Calculated properties

DFT-PBEsol run on RuO2 (space group P42/mnm) finished: formation energy = -1.11 eV/atom [expt.: formation enthalpy = -305 kJ/mol (tetragonal, 298 K)]